First-principles data

* DyNiBi (F-43m), at 600 K: r2SCAN wavenumber below which modes carry 50% of the heat in a polycrystal with 100 nm grains 73 cm-1, wavenumber below which modes carry 90% of the heat in a polycrystal with 100 nm grains 120 cm-1
* Al2Ca3As4 (#15): DSH calculated Eg^dir 1.893 eV
* ZnHf2 (#140): r2SCAN Drude plasma energy ħΩ_p 3.18 eV, rms Fermi velocity ⟨v_F²⟩^(1/2) 3.21 ×10⁵ m/s, figure of merit ρ0λ 17.4 ×10⁻¹⁶ Ω m², ωp,min 2.88 eV, largest principal plasma frequency 3.70 eV, ρλ product along the best axis 14.1 ×10⁻¹⁶ Ω m²
* tetragonal Fe2B(101)/rhombohedral As(0001): r2SCAN+rVV10 work of separation per unit area 1.57 J/m², shortest interatomic distance across the interface 2.11 Å, Φ(Fe2B) − Φ(As) -0.19 eV
* Ba3Sc2O6 (I4/mmm), at 600 K: r2SCAN κL along a in a single 100 nm grain 2.3 W/m-K, grain-interior phonon thermal conductivity parallel to b at 100 nm grain size 2.3 W/m-K, single-grain lattice thermal conductivity κl (c axis, 100 nm grain) 1.5 W/m-K
* AgCdAlTe3 (C2221): an optimally tuned hybrid (PBE-based) tuned short-range Fock exchange fraction α 35.3 %, Wannier function spread (tuning orbital) 3.07 Å²
* Ca2TiSnSi2O10 (P-1), Cr on Sn's site: r2SCAN with HSE06 band edges unpaired electron number in the q = +2 state 0.00, unpaired electron number in the q = +1 state 1, unpaired electron number in the q = 0 state 2, unpaired electron number in the q = -1 state 3
* ZnRhTi (#129): r2SCAN density 8.34 g/cc, cohesive energy 4.44 eV/atom, Fermi-level density of states 0.515 per eV per atom
* BaLiSb (#194): r2SCAN+rVV10 cV(298 K) 0.264 J/g·K
* InCd2AgS4 (#121), indium vacancy defect (Vac(In)), at the defect's most favorable μ limit: r2SCAN+rVV10 with HSE06 band edges (remark: further charges may be stable) formation energy ΔEf with the Fermi level at the center of the bandgap 2.76 eV
* MgIr3 (#65): PBEsol room-temperature resistivity 14.6 uOhm cm
* AgPt2Fe (#166): r2SCAN first-neighbor distance r(Fe–Pt) 2.63 Å, shortest Ag–Ag bond length 2.77 Å